Simulation summary

Co3Ta2Se8 [Pbam] | DFT (r2SCAN) | states at Fermi level with spin-orbit coupling: 0.20 per eV per atom
antimony monophosphide (SbP) [C2, no. 5] | r2SCAN+rVV10 | states at Fermi level with spin-orbit coupling: 0.21 per eV per atom
ordered HfSb0.5As0.5 [P6_3/mmc, no. 194] | DFT (r2SCAN) | states at Fermi level with spin-orbit coupling: 0.22 per eV per atom
V2Ni5Pt5 [C2/m, no. 12] | DFT (r2SCAN) | states at Fermi level with spin-orbit coupling: 0.90 per eV per atom | cohesive energy with spin-orbit coupling: 5.13 eV/atom
Au5GaSn4 [P1, no. 1] | DFT (r2SCAN) | states at Fermi level with spin-orbit coupling: 0.37 per eV per atom
Y4C2TeSe [P-6m2] | DFT (r2SCAN) | states at Fermi level with spin-orbit coupling: 0.11 per eV per atom
PtGa2Al6 [Immm] | DFT (r2SCAN) | states at Fermi level with spin-orbit coupling: 0.23 per eV per atom
TaRh2 [Cmmm, no. 65] | DFT (r2SCAN) | states at Fermi level with spin-orbit coupling: 0.40 per eV per atom | cohesive energy with spin-orbit coupling: 6.65 eV/atom